DFT results

* C15H13ClN2O2 in P-1, triclinic: r²SCAN+rVV10 shifted to the HSE06 gap RI at 589 nm (vibration direction 31° from b) 1.71, n(589 nm) at 15° from the a axis 1.86, 589 nm refractive index for polarization 52° off the c-axis 2.20
* P2S5 in C2/c, monoclinic: r²SCAN+rVV10 shifted to the HSE06 gap 589 nm refractive index for polarization 13° off the c-axis 2.38, n(589 nm) at 40° from the a axis 2.68, index of refraction along b at a wavelength of 589 nm 2.72